Simulation summary

crystal; space group; case; theory; remark; result
F₈GeSnZr; Cm; -; r2SCAN-L; -; harmonic mean of the directional hole effective masses 1.482 m_e
Mg2C; Fm-3m; -2.25% biaxial strain in the (001) plane, other dimensions held; PBEsol; -; "harmonic mean of the directional hole effective masses 0.683 m_e; energy difference ΔE with respect to the unstrained lattice 12.80 meV/atom; ⟨σ_∥⟩ (tension positive) -7.146 GPa"
Br₂I₂Li₂Zn; P1; +2% uniaxial strain along [010], other dimensions held; HSE06; doubtful; harmonic mean of the directional hole effective masses 1.318 m_e
scotlandite (O₃PbS); -; -; PBEsol; -; harmonic mean of the directional hole effective masses 2.694 m_e
Cl₂O₂Sr₂Zn; I4/mmm; -; BLYP; -; "harmonic mean of the directional hole effective masses 0.761 m_e; shear modulus (VRH average) 26.77 GPa; Hill Young's modulus E_H 67.02 GPa; stiffness matrix element C11 104.8 GPa; stiffness matrix element C12 66.40 GPa"
ordered YGa₁.₅Sc₀.₅N₃; C2; -; r2SCAN; -; harmonic mean of the directional hole effective masses 0.463 m_e
Al₄As₄BSb; I4̄m2; -; PBEsol; doubtful: the gap is so narrow that the bands may be inverted; harmonic mean of the directional hole effective masses 0.358 m_e
At₃CaK; P6₃/mmc; -; r2SCAN; -; harmonic mean of the directional hole effective masses 0.878 m_e